## pyrite-type SnO2 [Pa-3]
DFT (PBEsol) results
unit cell volume (Z = 4): 140.0 Å³

## rubidium lead oxide Rb₄PbO₃ [Pbca, orthorhombic]
r2SCAN+rVV10 results
conventional cell volume (Z = 8): 1548 Å³

## CsNaNb2O6 [Pm]
DFT (PBEsol) results
remark: doubtful: it relaxed to a cell whose proportions differ from the given one's by over 8%
unit cell volume (10 atoms): 152.1 Å³
volume per atom: 15.21 Å³

## intermetallic HfZrNi₃ [Cmc2₁, orthorhombic]
PET-OMat-S (machine-learned potential) results
volume of the conventional unit cell: 303.9 Å³
number of atoms in the cell: 20
volume per atom: 15.20 Å³

## lithium copper oxide LiCuO₂ [C2/m, monoclinic]
DFT (PBEsol) results
cell volume V (Z = 2): 74.33 Å³

## lithium yttrium cadmium telluride LiYCd₂Te₄ [P3m1, trigonal]
r2SCAN+rVV10 results
unit cell volume (Z = 1): 264.4 Å³

## lanthanum zinc telluride La₄ZnTe₃ [Pm3̄m, cubic]
r2SCAN+rVV10 results
volume of the conventional unit cell: 264.8 Å³
number of atoms in the cell: 8

## hafnium titanium molybdenum nitride HfTi₂MoN₄ [P3m1, trigonal]
mBEEF results
unit cell volume (Z = 1): 80.15 Å³
volume per atom: 10.02 Å³